DFT results

We ran r²SCAN on the (101) face of Ti₂P (space group Pnma) and found that its surface energy is 2.02 J/m2.
We ran LDA on the (010) face of Rb₂HOBr (space group P2₁/m) (6.6 Å film) (remark: doubtful: it includes the strain energy of another functional's geometry) and found that its surface energy is 0.29 J/m2.
We ran r²SCAN on the (112) face of η6-Sn₄Cu₅ (space group C2) and found that its surface energy is 0.89 J/m2.
When the (130) surface of ZnBeS2 (space group Pmc21) is calculated with r²SCAN, the surface energy is 0.53 J/m2.
When the (101) face of Ga₃K (space group I-4m2) is calculated with r²SCAN (remark: may be polar), the surface energy is 0.49 J/m2.
We ran r²SCAN on the (110) face of D03 GaFe₃ and found that its surface energy is 1.87 J/m2.
When the (010) surface of SrYAuSe3 (space group P21/m) (6.1 Å film) is calculated with PET-OMat-S (machine-learned potential), the surface energy is 0.66 J/m2.
When the (11-20) surface of Zr5IrSb3 (space group P63/mcm) is calculated with r²SCAN, the surface energy is 1.27 J/m2.
When the (211) face of Cd₃Mg (space group Pm-3m) is calculated with r²SCAN, the surface energy is 0.59 J/m2.
When the (112) face of AlTc₂Sc₄Si (space group P4/mmm) is calculated with r²SCAN, the surface energy is 1.65 J/m2.
We ran r2SCAN+rVV10 on the (20-1) face of Sc₃BiS₆ (space group P2₁/m) and found that its surface energy is 0.62 J/m2.
We ran r2SCAN+rVV10 on the (0001) face of Bi₄GeTe₇ (space group P-3m1) and found that its surface energy is 0.16 J/m2.
We ran r²SCAN on the (131) face of Sc₅S₆ (space group C2/m) (terminated by Sc₅S₆ over Sc₅S₆) and found that its surface energy is 0.62 J/m2.
When the (110) face of MoAgTlS₄ (space group I-4) is calculated with r2SCAN+rVV10 (remark: perhaps lowered by a distortion), the surface energy is 0.25 J/m2.
When the (201) face of SnCuLiTe₂ (space group Pnma) is calculated with r2SCAN+rVV10, the surface energy is 0.37 J/m2.
We ran GGA-PBEsol on the (010) surface of Zn(OH)2·H2O (space group P1) (remark: may be polar) and found that its surface energy is 0.94 J/m2.